DFT results

| crystal | symmetry | method | result |
|---|---|---|---|
| ZnF2 | I-42d | r2SCAN | unit cell volume 281.4 Å³; number of atoms in the cell 12 |
| FeSi2 | Fm-3m | LDA | volume of the unit cell 148.8 Å³; number of atoms in the cell 12 |